Calculated properties

* TiMoC2 (R-3m), (10-14) surface: r²SCAN surface energy 1.43 J/m²
* rhombohedral Ru2Ba3O9 (No. 167), (01-12) surface plane, top layer O, then BaO: r²SCAN surface energy 0.39 J/m²
* famatinite (Cu3SbS4), (111) surface plane: r²SCAN surface energy 0.34 J/m²
* CdZnSe2 (Pmn21), (110) surface, ending in CdZnSe2 over CdZnSe2: r²SCAN+rVV10 surface energy 0.43 J/m²
* trigonal ZnMg2P2 (No. 156), (11-20) surface plane: r²SCAN+rVV10 surface energy 1.02 J/m²
* tetragonal Ca5Si3 (No. 140), (001) surface plane, top layer a half-occupied layer of Si, then 2 Ca: r²SCAN surface energy 0.92 J/m²
* tetragonal RuThSi3 (No. 107), (110) surface plane: r²SCAN surface energy 1.57 J/m²
* triclinic (C16H17ONSe)(C16H17O2N) (No. 1), (101) surface plane: r²SCAN+D4 surface energy 0.13 J/m²
* tetragonal Ga3RhSc4 (No. 123), (110) surface plane, 9.3-Å-thick slab: r²SCAN+SOC (remark: doubtful: it includes the strain energy of another functional's geometry) surface energy 1.33 J/m²
* orthorhombic W2Si (No. 70), (010) surface plane: r²SCAN+rVV10 surface energy 3.09 J/m²
* orthorhombic Bi2Ti (No. 70), (111) surface plane: r²SCAN surface energy 0.59 J/m²
* monoclinic In3Na (No. 12), (11-2) surface plane: r²SCAN surface energy 0.46 J/m²
* tetragonal Ga6PtK (No. 129), (101) surface plane: r²SCAN surface energy 0.78 J/m²
* Ag2FeGeSe4 (Pmn21), (010) surface, ending in Ag2Se2 over FeGeSe: r²SCAN surface energy 0.18 J/m²
* tetragonal Ga4GeSb2Se (No. 121), (102) surface plane: r²SCAN+rVV10 surface energy 0.70 J/m²
* orthorhombic Ru4Ta3Mg (No. 47), (011) surface plane: r²SCAN surface energy 2.57 J/m²
* tetragonal ZnNb4Si (No. 124), (112) surface plane: r²SCAN surface energy 2.33 J/m²
* Y2InSn3 (Cmmm), (130) surface: r²SCAN surface energy 0.80 J/m²
* NiCuAl2 (Fm-3m), (331) surface, no spin: r²SCAN surface energy 1.65 J/m²
* tetragonal GaMg2AgTe4 (No. 82), (102) surface plane: r²SCAN surface energy 0.33 J/m²
* Ga4NP2As (P3m1), (11-20) surface, 7.4 Å film: r²SCAN+D3(BJ)+SOC (remark: doubtful: it includes the strain energy of another functional's geometry) surface energy 0.57 J/m²
* KBiO2 (C2/c), (11-1) surface: r²SCAN surface energy 0.30 J/m²
* orthorhombic Ce3Li4Ge4 (No. 71), (100) surface plane, top layer Ce3Li4Ge4, then Ce3Li4Ge4: r²SCAN surface energy 1.15 J/m²
* orthorhombic Cu2ScSi (No. 63), (001) surface plane, 6.3-Å-thick slab: r²SCAN surface energy 1.83 J/m²